Calculations on CdIn2GeO6 (No. 187) with r2SCAN+D3(BJ) yield a unit cell volume (Z = 1) of 129.1 Å³.
Calculations on CuPt4Al5 (No. 83) with PET-MAD-S 1.6 (machine-learned potential) (remark: doubtful: it relaxed to a cell whose proportions differ from the given one's by over 8%) yield a unit cell volume (10 atoms) of 142.0 Å³.
With DFT-PBEsol, we obtain for LaTiRh2Zn (No. 119) a unit cell volume of 184.3 Å³ and a number of formula units Z of 2.
With PET-OMat-S (machine-learned potential), we obtain for AlVC2 (No. 156) a unit cell volume of 85.70 Å³ and a number of formula units Z of 2.
With PBE+D3(BJ), we obtain for Hf3S3Te2Se (No. 157) a unit cell volume (9 atoms) of 221.4 Å³.
Calculations on Ag2TiO3 (C2/m) with DFT-r2SCAN yield a unit cell volume of 318.0 Å³, a number of formula units Z of 4 and a volume per atom of 13.25 Å³.
With DFT-r2SCAN, we obtain for Al4B3P3As4 (R3m) a unit cell volume (hexagonal axes) of 755.1 Å³ and a number of atoms in the cell of 42.
Calculations on K2ThO3 (No. 12) with DFT-r2SCAN yield a unit cell volume (Z = 4) of 445.9 Å³.
With r2SCAN+rVV10, we obtain for AuCu2NiSn2 (C2/m) a unit cell volume (Z = 4) of 385.2 Å³ and a volume per atom of 16.05 Å³.
Calculations on Sc2MnRh5B2 (No. 127) with DFT-r2SCAN yield a unit cell volume (20 atoms) of 265.2 Å³.
Calculations on Ba5(BO3)3F (No. 62) with DFT-PBEsol yield a unit cell volume of 1142 Å³ and a number of formula units Z of 4.
With r2SCAN+rVV10, we obtain for Cs2Au2TiTe4 (No. 21) a unit cell volume of 611.6 Å³ and a number of atoms in the cell of 18.
Calculations on Zr8Zn3CdO2 (No. 1) with HSE12s yield a unit cell volume of 253.5 Å³ and a number of formula units Z of 1.
With DFT-r2SCAN, we obtain for Mg3Fe3O4(BO3)2 (P2/m) a unit cell volume (18 atoms) of 172.8 Å³ and a volume per atom of 9.600 Å³.
Calculations on TmPt2 (Fd-3m) with r2SCAN+rVV10 yield a unit cell volume (24 atoms) of 431.0 Å³ and a volume per atom of 17.96 Å³.
Calculations on BaLa2Pt (No. 166) with PET-OMat-S (machine-learned potential) yield a unit cell volume (hexagonal axes, Z = 3) of 503.6 Å³.
With optB86b-vdW, we obtain for RuIrAgCu (P3m1) a unit cell volume (4 atoms) of 57.22 Å³.
Calculations on Ba2ZnAs2 (Ibam) with PET-MAD-S 1.6+D3(BJ) (machine-learned potential) yield a unit cell volume (20 atoms) of 597.1 Å³ and a volume per atom of 29.85 Å³.
Calculations on Mg2ZrPbO6 (R3) with MACE-MPA-0+D3(BJ) (machine-learned potential) yield a unit cell volume (hexagonal axes) of 360.3 Å³ and a number of formula units Z of 3.
With SevenNet-l3i5 (machine-learned potential), we obtain for Sn5S3Te2 (C2/m) a unit cell volume (20 atoms) of 552.3 Å³ and a volume per atom of 27.62 Å³.
Calculations on Ti3PtPd2Ge3 (Amm2) with DFT-PBE yield a unit cell volume (18 atoms) of 286.1 Å³ and a volume per atom of 15.90 Å³.
With DFT-PBEsol, we obtain for CaCu5-type YCu5 (P6/mmm) a unit cell volume of 86.40 Å³ and a number of formula units Z of 1.
With r2SCAN+rVV10, we obtain for Sc2Ge3Br (No. 63) a unit cell volume (24 atoms) of 479.3 Å³.
With BEEF-vdW, we obtain for Yb (No. 225) a unit cell volume (4 atoms) of 147.2 Å³.
Calculations on Sr3Hg2Sn2 (Immm) with PET-MAD-S 1.6 (machine-learned potential) yield a unit cell volume (Z = 2) of 457.1 Å³.
Calculations on layered Cs3Sb2I9 with r2SCAN+rVV10 yield a unit cell volume of 631.0 Å³, a number of formula units Z of 1 and a volume per atom of 45.07 Å³.
With r2SCAN+rVV10, we obtain for Ca2MnO3 (No. 164) a unit cell volume (6 atoms) of 75.54 Å³.
Calculations on Zr2VSi2Ge (No. 65) with r2SCAN+rVV10 yield a unit cell volume of 197.6 Å³ and a number of atoms in the cell of 12.
Calculations on MnW3B8 (No. 69) with DFT-PBEsol (remark: not the ground state) yield a unit cell volume (Z = 4) of 407.6 Å³ and a volume per atom of 8.491 Å³.
Calculations on Sc2Cu (No. 139) with DFT-r2SCAN yield a unit cell volume (6 atoms) of 120.3 Å³.
With r2SCAN+rVV10, we obtain for Sc6GaBi (No. 123) a unit cell volume (8 atoms) of 178.8 Å³ and a volume per atom of 22.35 Å³.
With r2SCAN+rVV10, we obtain for AmIBr (No. 62) a unit cell volume of 377.2 Å³, a number of formula units Z of 4 and a volume per atom of 31.43 Å³.